Simulation summary

1. alpha-Mg2C3: DFT-r2SCAN one-dimensional √⟨u²⟩ for C at 0 K 5.7 pm, one-dimensional √⟨u²⟩ for C at room temperature 8.1 pm, one-dimensional √⟨u²⟩ for Mg at 0 K 5.4 pm, one-dimensional √⟨u²⟩ for Mg at room temperature 8.5 pm
2. GaNbO4 (P2/c): DFT-r2SCAN one-dimensional √⟨u²⟩ for O at 0 K 5.3 pm, one-dimensional √⟨u²⟩ for O at room temperature 7.1 pm, one-dimensional √⟨u²⟩ for Ga at 0 K 3.6 pm, one-dimensional √⟨u²⟩ for Ga at room temperature 6.4 pm, one-dimensional √⟨u²⟩ for Nb at 0 K 3.2 pm, one-dimensional √⟨u²⟩ for Nb at room temperature 6.0 pm
3. AgCd2InS4 (I-42m): DFT-r2SCAN one-dimensional √⟨u²⟩ for S at 0 K 5.4 pm, one-dimensional √⟨u²⟩ for S at room temperature 12.4 pm, one-dimensional √⟨u²⟩ for Ag at 0 K 5.7 pm, one-dimensional √⟨u²⟩ for Ag at room temperature 18.4 pm, one-dimensional √⟨u²⟩ for Cd at 0 K 4.8 pm, one-dimensional √⟨u²⟩ for Cd at room temperature 13.9 pm
4. zinc-blende AlP (F-43m): DFT-r2SCAN one-dimensional √⟨u²⟩ for Al at 0 K 5.1 pm, one-dimensional √⟨u²⟩ for Al at room temperature 8.6 pm, one-dimensional √⟨u²⟩ for P at 0 K 4.8 pm, one-dimensional √⟨u²⟩ for P at room temperature 8.2 pm
5. Ag2SnGeS4 (Pmn2_1): DFT-r2SCAN one-dimensional √⟨u²⟩ for S at 0 K 5.6 pm, one-dimensional √⟨u²⟩ for S at room temperature 12.5 pm, one-dimensional √⟨u²⟩ for Ge at 0 K 4.3 pm, one-dimensional √⟨u²⟩ for Ge at room temperature 10.8 pm, one-dimensional √⟨u²⟩ for Ag at 0 K 5.6 pm, one-dimensional √⟨u²⟩ for Ag at room temperature 17.5 pm
6. Ge4Te3Se (R3m): DFT-r2SCAN one-dimensional √⟨u²⟩ for Ge at 0 K 4.9 pm, one-dimensional √⟨u²⟩ for Ge at room temperature 11.8 pm, one-dimensional √⟨u²⟩ for Se at 0 K 4.8 pm, one-dimensional √⟨u²⟩ for Se at room temperature 12.1 pm, one-dimensional √⟨u²⟩ for Te at 0 K 4.0 pm, one-dimensional √⟨u²⟩ for Te at room temperature 10.2 pm
7. larnite (Ca2SiO4): DFT-r2SCAN one-dimensional √⟨u²⟩ for O at 0 K 5.9 pm, one-dimensional √⟨u²⟩ for O at room temperature 9.3 pm, one-dimensional √⟨u²⟩ for Si at 0 K 4.1 pm, one-dimensional √⟨u²⟩ for Si at room temperature 6.6 pm, one-dimensional √⟨u²⟩ for Ca at 0 K 4.8 pm, one-dimensional √⟨u²⟩ for Ca at room temperature 8.5 pm